PBEsol+DMFT run on TaNb2Ga (P4/mmm) finished: highest long-lived on-site d-electron moment in the paramagnetic (PM) phase = 0.076 μ_B, maximum instantaneous local moment of a d shell = 1.741 μ_B, quasiparticle mass enhancement factor m*/m_b = 1.075
PBEsol+DMFT run on LiNbO2 (P63/mmc), -2% biaxial strain in the (10-10) plane finished: highest long-lived on-site d-electron moment in the paramagnetic (PM) phase = 0.000 μ_B, maximum instantaneous local moment of a d shell = 1.510 μ_B